Simulation summary

r2SCAN+U gives the indium chromium vanadium fluoride InCrVF6 (space group P312, trigonal) an electron density of states mass of 2.6 m_e, an effective density of conduction states at 300 K of 1.1e+20 per cm³, a distance to the next conduction band of its spin of 0.23 eV, a distance to the conduction bottom of the other spin of 0.96 eV, a hole density of states mass of 18 m_e and an effective density of valence states at 300 K of 2e+21 per cm³.

r2SCAN+U+rVV10 gives the rubidium cobalt aluminum chloride RbCoAlCl6 (space group C2, monoclinic) an electron density of states mass of 17 m_e, an effective density of conduction states at 300 K of 1.8e+21 per cm³, a distance to the next conduction band of its spin of 0.74 eV, a hole mass of 7.7 m_e, a hole density of states mass of 7.5 m_e and an effective density of valence states at 300 K of 5.1e+20 per cm³.

r2SCAN predicts that Li2ClF (space group P4/nmm, tetragonal) has an electron density of states mass of 0.61 m_e, an effective density of conduction states at 300 K of 1.2e+19 per cm³, a distance to the next conduction band of 1.79 eV, a hole mass of 1.9 m_e, a hole density of states mass of 11 m_e and an effective density of valence states at 300 K of 9.1e+20 per cm³.

r2SCAN+rVV10 predicts that the potassium zinc indium phosphide KZnInP2 (space group C2/m, monoclinic) has an electron density of states mass of 0.82 m_e, an effective density of conduction states at 300 K of 1.9e+19 per cm³, a distance to the next conduction band of 0.26 eV, a hole mass of 0.64 m_e, a hole density of states mass of 1.9 m_e and an effective density of valence states at 300 K of 6.5e+19 per cm³.

r2SCAN+U+rVV10 predicts that Cs2KMn3Cl9 (space group R3m) has an electron density of states mass of 4.4 m_e, an effective density of conduction states at 300 K of 2.3e+20 per cm³, a distance to the next conduction band of its spin of 0.03 eV, a hole mass of 7.7 m_e, a hole density of states mass of 12 m_e and an effective density of valence states at 300 K of 9.9e+20 per cm³.

r2SCAN predicts that yttrium vanadate (space group Cmcm, orthorhombic) has an electron density of states mass of 1.5 m_e, an effective density of conduction states at 300 K of 4.5e+19 per cm³, a distance to the next conduction band of 0.28 eV, a hole mass of 2.1 m_e, a hole density of states mass of 5.3 m_e and an effective density of valence states at 300 K of 3.1e+20 per cm³.

r2SCAN predicts that the strontium zinc rhenium oxide Sr4ZnRe2O12 (space group R-3m, rhombohedral) has an electron density of states mass of 6.5 m_e, an effective density of conduction states at 300 K of 4.2e+20 per cm³, a distance to the next conduction band of 0.02 eV, a hole mass of 2.9 m_e, a hole density of states mass of 11 m_e and an effective density of valence states at 300 K of 9.2e+20 per cm³.

r2SCAN+rVV10 predicts that Cs2NbIBr5 (space group I4mm, tetragonal) has an electron density of states mass of 1.9 m_e, an effective density of conduction states at 300 K of 6.6e+19 per cm³, a distance to the next conduction band of its spin of 0.00 eV, a distance to the conduction bottom of the other spin of 0.45 eV, a hole mass of 1.9 m_e and a hole density of states mass of 1.1 m_e.

r2SCAN+U gives NiPdF5 (space group P-1) an electron density of states mass of 3.5 m_e, an effective density of conduction states at 300 K of 1.6e+20 per cm³, a distance to the next conduction band of its spin of 0.33 eV, a distance to the conduction bottom of the other spin of 0.16 eV, a hole mass of 0.83 m_e and a hole density of states mass of 4.6 m_e.

r2SCAN+rVV10 predicts that the francium europium bromide Fr2EuBr4 (space group I4/mmm, tetragonal) has an electron density of states mass of 0.24 m_e, an effective density of conduction states at 300 K of 2.9e+18 per cm³, a distance to the next conduction band of its spin of 0.20 eV, a distance to the conduction bottom of the other spin of 0.05 eV, a hole mass of 24 m_e and a hole density of states mass of 17 m_e.

r2SCAN+rVV10 gives NpHBr2 (space group P63/mmc, hexagonal) an electron density of states mass of 16 m_e, an effective density of conduction states at 300 K of 1.6e+21 per cm³, a distance to the next conduction band of its spin of 0.00 eV, a hole mass of 16 m_e, a hole density of states mass of 21 m_e and an effective density of valence states at 300 K of 2.5e+21 per cm³.

r2SCAN predicts that ScAm(BO3)2 (space group R-3, rhombohedral) has an electron density of states mass of 4.7 m_e, an effective density of conduction states at 300 K of 2.6e+20 per cm³, a distance to the next conduction band of its spin of 2.64 eV, a distance to the conduction bottom of the other spin of 2.40 eV, a hole mass of 7.2 m_e and a hole density of states mass of 5.0 m_e.